Computed values

Calculations on Nb13W3 (Amm2) with r²SCAN yield a small-sphere absorption in water over the 400–700 nm range of 12 μm²/μm³ and a small-sphere absorption in water over the 700–1350 nm range of 4.7 μm²/μm³. With r²SCAN+rVV10, we obtain for K2AuP (Cmcm) (at 300 K) a lattice thermal conductivity of 1.4 W m-1 K-1, a phonon thermal conductivity of the isotopically pure crystal of 1.4 W m-1 K-1, a phonon thermal conductivity for a grain size of 100 nm of 1.1 W m-1 K-1, a lattice thermal diffusivity of 0.97 mm²/s, an isochoric volumetric heat capacity of 1.46 MJ/(m³ K) and a heat-capacity-weighted relative anharmonic linewidth (% of phonon frequency) of 3.6. Calculations on As2 Na1 O7 Sc1 (C2, No. 5) (+2% biaxial strain parallel to (001)) with GGA-PBEsol yield a calculated min. direct gap of 3.518 eV. Calculations on the Ca 2p XPS peak of Ca3 O1 Si1 (Imma, No. 74) (reference: calcium, in space group 225) with r²SCAN yield a BE relative to the VBM of 345.87 eV, a ΔBE of -0.33 eV, an initial-state shift of -1.17 eV and a core-level shift due to final-state effects of 0.84 eV. Calculations on Nb1 O6 Ta1 Zn1 (P2$_1$2$_1$2, No. 18) with r²SCAN yield an average on-site IFC (Zn) of 123 N/m, an average on-site IFC (Ta) of 550 N/m, an average on-site IFC (Nb) of 526 N/m and an average on-site IFC (O) of 234 N/m. Calculations on electrons in BiOS (I4/mmm) with r²SCAN + SOC (remark: The undoped crystal's own electrons and holes change the coefficient by 10 μV/K or more up to 10¹⁸ per cm³ at 600 K and up to 10¹⁹ at 900 K, and the second set's often at heavier doping and lower temperature too. Those values hang on the gap, and on giving electrons and holes the same relaxation time. r2SCAN usually makes a gap too narrow. HSE06 gives these bands a gap of 0.92 eV) yield a thermopower S with 1e+18 carriers/cm³ at 600 K of -219 μV K⁻¹, a thermopower S with 1e+19 carriers/cm³ at 600 K of -282 μV K⁻¹ and a thermopower S with 1e+20 carriers/cm³ at 600 K of -112 μV K⁻¹. Calculations on C1 Ge2 Pb1 Si2 (Imm2, No. 44) (keeping the SnSi$_2$CGe$_2$ lattice) with PET-MAD-S 1.6 (machine-learned potential) yield a wavenumber of the lowest-lying optical phonon at the Brillouin zone centre (negative if imaginary) of 58.99 cm⁻¹. With GGA-PBEsol, we obtain for a two-dimensional crystal of Ge1 O6 Pd2 a conduction band minimum below the vacuum level of 6.2 eV. With r²SCAN+U, we obtain for Ag1 Co3 Ni1 O8 (C2/m, No. 12) an E$_f$ of -0.8 eV/atom. Calculations on Rb3HfS3 (C2/m) with r²SCAN+rVV10 yield a nearest-neighbour Hf–S distance of 2.39 Å and a nearest-neighbour Rb–S distance of 3.15 Å. Calculations on Ca2 Mo1 O6 Sr1 (P$\bar{1}$, No. 2) with r²SCAN yield an atomic volume of 14 A^3/atom. With r²SCAN, we obtain for Ge1 Ir2 Sb1 (Pmc2$_1$, No. 26) a real part of the dielectric function at 633 nm of 16 and an optical dielectric constant (imaginary part, 633 nm) of 18. With r²SCAN, we obtain for Ni5Pt7 (C2/m) a calculated band gap with SOC of 0.00 eV. With full matrix elements in PBEsol, on HSE06's bands, we obtain for Ag1 In1 Mg2 Te4 (I$\bar{4}$2m, No. 121) (carriers: holes) a full-matrix-element hole mobility of 75 cm²/(V s). Calculations on La2 O2 S1 Se1 (Cmc2$_1$, No. 36) with vdW-DF2 (remark: doubtful: it includes the strain energy of another functional's geometry) yield an E$_f$ of -2.8 eV/atom. Calculations on the (110) facet of Ge1 K1 Na1 O3 (Pna2$_1$, No. 33) (terminated by Na over KO, from the bulk band edges) with HSE yield a surface ionisation energy of 5.2 eV.